Calculations on ZrTiMn2 in P4/mmm with r2SCAN yield a 4d orbital population per Zr atom (occupied states) of 3.3, a zirconium 4d band centre (filled states only, Fermi level at zero) of -1.89 eV, a 3d orbital population per Ti atom (occupied states) of 3.0, a titanium 3d band centre (filled states only, Fermi level at zero) of -1.55 eV, a 3d orbital population per Mn atom (occupied states) of 5.7 and a manganese 3d band centre (filled states only, Fermi level at zero) of -2.44 eV.
With r2SCAN, we obtain for Yb5Re2O12 in C2/m a 5d orbital population per Yb atom (occupied states) of 1.1, an ytterbium 5d band centre (filled states only, Fermi level at zero) of -4.34 eV, a 4f orbital population per Yb atom (occupied states) of 13.2, an ytterbium 4f band centre (filled states only, Fermi level at zero) of -1.75 eV, a 5d orbital population per Re atom (occupied states) of 4.4 and a rhenium 5d band centre (filled states only, Fermi level at zero) of -5.52 eV.
Calculations on Na₂Cu(C₅O₅)₂·6H₂O in P1̄ with r²SCAN+rVV10 yield a 2p orbital population per O atom (occupied states) of 4.8 and a centre of gravity of the occupied O 2p states with respect to the top of the valence band of -4.35 eV.
With r2SCAN, we obtain for K₂HI₂O₆Cl in Pca2₁ a 3p orbital population per Cl atom (occupied states) of 5.7, a centre of gravity of the occupied Cl 3p states with respect to the top of the valence band of -0.97 eV, a 2p orbital population per O atom (occupied states) of 5.0 and a centre of gravity of the occupied O 2p states with respect to the top of the valence band of -2.36 eV.
With r²SCAN+rVV10, we obtain for C20H13N3S in P-1 a 2p orbital population per C atom (occupied states) of 2.7, a centre of gravity of the occupied C 2p states with respect to the top of the valence band of -5.18 eV, a 1s orbital population per H atom (occupied states) of 0.7, a centre of gravity of the occupied H 1s states with respect to the top of the valence band of -6.27 eV, a 2p orbital population per N atom (occupied states) of 3.2 and a centre of gravity of the occupied N 2p states with respect to the top of the valence band of -4.59 eV.
Calculations on ZrInRbBr₆ in P3̄1c with r²SCAN+rVV10 yield a 4p orbital population per Rb atom (occupied states) of 6.0, a centre of gravity of the occupied Rb 4p states with respect to the top of the valence band of -10.11 eV, a 5s orbital population per In atom (occupied states) of 1.9, a centre of gravity of the occupied In 5s states with respect to the top of the valence band of -2.04 eV, a 5p orbital population per In atom (occupied states) of 0.8 and a 4d orbital population per Zr atom (occupied states) of 2.5.
With r2SCAN, we obtain for Al₃AuSc₄ in P4/mmm a 3d orbital population per Sc atom (occupied states) of 1.9, a scandium 3d band centre (filled states only, Fermi level at zero) of -2.09 eV, a 5d orbital population per Au atom (occupied states) of 9.6, a gold 5d band centre (filled states only, Fermi level at zero) of -5.37 eV, a 3p orbital population per Al atom (occupied states) of 2.4 and an aluminum 3p band centre (filled states only, Fermi level at zero) of -2.77 eV.
Calculations on Fe₃CoBi₄O₁₂ in P1 with r²SCAN+U yield a 3d orbital population per Fe atom (occupied states) of 5.7, a centre of gravity of the occupied Fe 3d states with respect to the top of the valence band of -5.25 eV, a 2p orbital population per O atom (occupied states) of 5.1 and a centre of gravity of the occupied O 2p states with respect to the top of the valence band of -2.64 eV.
Calculations on PbCsBr₂Cl in Cmcm with r²SCAN+rVV10 yield a 5p orbital population per Cs atom (occupied states) of 6.0, a centre of gravity of the occupied Cs 5p states with respect to the top of the valence band of -6.87 eV, a 6s orbital population per Pb atom (occupied states) of 2.0, a centre of gravity of the occupied Pb 6s states with respect to the top of the valence band of -6.27 eV, a 6p orbital population per Pb atom (occupied states) of 1.3 and a 4p orbital population per Br atom (occupied states) of 5.5.
With r2SCAN, we obtain for NaPaOS2 in Cmcm a 6d orbital population per Pa atom (occupied states) of 2.1, a centre of gravity of the occupied Pa 6d states with respect to the top of the valence band of -4.33 eV, a 5f orbital population per Pa atom (occupied states) of 1.6, a centre of gravity of the occupied Pa 5f states with respect to the top of the valence band of -2.43 eV, a 2p orbital population per O atom (occupied states) of 4.6 and a centre of gravity of the occupied O 2p states with respect to the top of the valence band of -4.05 eV.
With r²SCAN+rVV10, we obtain for C₁₄H₁₂BrNO₄ in C2 a 2p orbital population per C atom (occupied states) of 2.7, a centre of gravity of the occupied C 2p states with respect to the top of the valence band of -4.58 eV, a 1s orbital population per H atom (occupied states) of 0.6, a centre of gravity of the occupied H 1s states with respect to the top of the valence band of -6.03 eV, a 2p orbital population per O atom (occupied states) of 4.7 and a centre of gravity of the occupied O 2p states with respect to the top of the valence band of -3.21 eV.
Calculations on SnNi₉Mn₂ in P4/mmm with r2SCAN yield a 5p orbital population per Sn atom (occupied states) of 3.1 and a tin 5p band centre (filled states only, Fermi level at zero) of -4.65 eV.
With r2SCAN, we obtain for Bi₂YO₄Se in P4/mmm a 4d orbital population per Y atom (occupied states) of 1.1, an yttrium 4d band centre (filled states only, Fermi level at zero) of -3.28 eV, a 6s orbital population per Bi atom (occupied states) of 1.7, a bismuth 6s band centre (filled states only, Fermi level at zero) of -8.65 eV, a 6p orbital population per Bi atom (occupied states) of 1.5 and a bismuth 6p band centre (filled states only, Fermi level at zero) of -3.69 eV.
Calculations on VCdF₆ in P1̄ with r²SCAN+U yield a 4d orbital population per Cd atom (occupied states) of 9.9, a centre of gravity of the occupied Cd 4d states with respect to the top of the valence band of -6.68 eV, a 3d orbital population per V atom (occupied states) of 2.7, a centre of gravity of the occupied V 3d states with respect to the top of the valence band of -4.09 eV, a 2p orbital population per F atom (occupied states) of 5.6 and a centre of gravity of the occupied F 2p states with respect to the top of the valence band of -4.08 eV.
Calculations on VAmSr₂O₆ in Fm3̄m with r2SCAN yield a 2p orbital population per O atom (occupied states) of 4.9 and an oxygen 2p band centre (filled states only, Fermi level at zero) of -4.11 eV.
With r2SCAN, we obtain for Ba3ZnTe2O9 in P-3m1 a 5p orbital population per Te atom (occupied states) of 1.5, a tellurium 5p band centre (filled states only, Fermi level at zero) of -7.32 eV, a 2p orbital population per O atom (occupied states) of 5.0 and an oxygen 2p band centre (filled states only, Fermi level at zero) of -4.49 eV.
With r²SCAN+rVV10, we obtain for GeVTe6 in C2/m a 4s orbital population per Ge atom (occupied states) of 1.7, a centre of gravity of the occupied Ge 4s states with respect to the top of the valence band of -8.36 eV, a 4p orbital population per Ge atom (occupied states) of 2.4, a 3d orbital population per V atom (occupied states) of 3.9, a centre of gravity of the occupied V 3d states with respect to the top of the valence band of -1.74 eV and a 5s orbital population per Te atom (occupied states) of 1.9.
Calculations on Ir₅NiSc₆ in Cmmm with r2SCAN yield a 3d orbital population per Sc atom (occupied states) of 1.9, a scandium 3d band centre (filled states only, Fermi level at zero) of -2.93 eV, a 3d orbital population per Ni atom (occupied states) of 8.9, a nickel 3d band centre (filled states only, Fermi level at zero) of -2.01 eV, a 5d orbital population per Ir atom (occupied states) of 8.1 and an iridium 5d band centre (filled states only, Fermi level at zero) of -3.17 eV.
With r2SCAN, we obtain for InZn₂Y₂ in Cmmm a 4d orbital population per Y atom (occupied states) of 2.4, an yttrium 4d band centre (filled states only, Fermi level at zero) of -1.80 eV, a 3d orbital population per Zn atom (occupied states) of 9.9, a zinc 3d band centre (filled states only, Fermi level at zero) of -7.35 eV, a 5s orbital population per In atom (occupied states) of 1.2 and an indium 5s band centre (filled states only, Fermi level at zero) of -5.69 eV.
With r²SCAN+U, we obtain for EuGe2VO7 in C2 a 4p orbital population per Ge atom (occupied states) of 1.0, a germanium 4p band centre (filled states only, Fermi level at zero) of -5.98 eV, a 3d orbital population per V atom (occupied states) of 3.0, a vanadium 3d band centre (filled states only, Fermi level at zero) of -3.00 eV, a 2p orbital population per O atom (occupied states) of 5.0 and an oxygen 2p band centre (filled states only, Fermi level at zero) of -4.29 eV.
With r2SCAN, we obtain for LaAu3Zn2 in Cmcm a 5d orbital population per La atom (occupied states) of 2.3, a lanthanum 5d band centre (filled states only, Fermi level at zero) of -2.68 eV, a 4f orbital population per La atom (occupied states) of 0.2, a lanthanum 4f band centre (filled states only, Fermi level at zero) of -2.17 eV, a 5d orbital population per Au atom (occupied states) of 9.7 and a gold 5d band centre (filled states only, Fermi level at zero) of -4.92 eV.
Calculations on C₂H₈NNaO₆P₂ in P1̄ with r²SCAN+rVV10 yield a 2p orbital population per N atom (occupied states) of 3.9, a centre of gravity of the occupied N 2p states with respect to the top of the valence band of -6.69 eV, a 1s orbital population per H atom (occupied states) of 0.5 and a centre of gravity of the occupied H 1s states with respect to the top of the valence band of -5.76 eV.
With r2SCAN, we obtain for Y4ZnIn3 in P4/mmm a 5p orbital population per In atom (occupied states) of 2.3 and an indium 5p band centre (filled states only, Fermi level at zero) of -2.14 eV.
With r²SCAN+rVV10, we obtain for Sn₂CdBeAs₄ in I4̄ a 4d orbital population per Cd atom (occupied states) of 10, a centre of gravity of the occupied Cd 4d states with respect to the top of the valence band of -8.53 eV, a 5s orbital population per Sn atom (occupied states) of 1.3, a centre of gravity of the occupied Sn 5s states with respect to the top of the valence band of -7.99 eV, a 5p orbital population per Sn atom (occupied states) of 2.2 and a 4s orbital population per As atom (occupied states) of 1.6.
Calculations on Zr₅GeSb₂ in I4/mcm with r2SCAN yield a 4d orbital population per Zr atom (occupied states) of 3.2, a zirconium 4d band centre (filled states only, Fermi level at zero) of -1.89 eV, a 4s orbital population per Ge atom (occupied states) of 1.3, a germanium 4s band centre (filled states only, Fermi level at zero) of -9.31 eV, a 4p orbital population per Ge atom (occupied states) of 2.9 and a germanium 4p band centre (filled states only, Fermi level at zero) of -3.38 eV.
Calculations on Zn₂Pt₂ZrSc in P3̄m1 with r2SCAN yield a 3d orbital population per Zn atom (occupied states) of 9.9 and a zinc 3d band centre (filled states only, Fermi level at zero) of -7.29 eV.
With r2SCAN, we obtain for Pt₅MgSb in P4/mmm a 5d orbital population per Pt atom (occupied states) of 9.1, a platinum 5d band centre (filled states only, Fermi level at zero) of -3.15 eV, a 5s orbital population per Sb atom (occupied states) of 1.6, an antimony 5s band centre (filled states only, Fermi level at zero) of -10.42 eV, a 5p orbital population per Sb atom (occupied states) of 3.3 and an antimony 5p band centre (filled states only, Fermi level at zero) of -4.57 eV.
Calculations on Ac2NpPuN6 in P21/c with r2SCAN yield a 2p orbital population per N atom (occupied states) of 3.7 and a centre of gravity of the occupied N 2p states with respect to the top of the valence band of -2.47 eV.
With r2SCAN, we obtain for V₂CsSbO₈ in P3̄ a 5p orbital population per Cs atom (occupied states) of 6.0, a centre of gravity of the occupied Cs 5p states with respect to the top of the valence band of -5.24 eV, a 3d orbital population per V atom (occupied states) of 2.9, a centre of gravity of the occupied V 3d states with respect to the top of the valence band of -2.76 eV, a 5s orbital population per Sb atom (occupied states) of 0.6 and a centre of gravity of the occupied Sb 5s states with respect to the top of the valence band of -7.82 eV.
With r²SCAN+U, we obtain for Fe₅O₈ in C2/m a 3d orbital population per Fe atom (occupied states) of 5.7, a centre of gravity of the occupied Fe 3d states with respect to the top of the valence band of -5.97 eV, a 2p orbital population per O atom (occupied states) of 5.1 and a centre of gravity of the occupied O 2p states with respect to the top of the valence band of -3.34 eV.
Calculations on GaBiBa₂O₆ in R3̄m with r2SCAN yield a 5p orbital population per Ba atom (occupied states) of 5.9, a centre of gravity of the occupied Ba 5p states with respect to the top of the valence band of -10.63 eV, a 6s orbital population per Bi atom (occupied states) of 0.9, a centre of gravity of the occupied Bi 6s states with respect to the top of the valence band of -8.67 eV, a 6p orbital population per Bi atom (occupied states) of 1.1 and a centre of gravity of the occupied Bi 6p states with respect to the top of the valence band of -3.86 eV.
With r2SCAN, we obtain for RuLa₂P in Amm2 a 3p orbital population per P atom (occupied states) of 3.7 and a phosphorus 3p band centre (filled states only, Fermi level at zero) of -3.40 eV.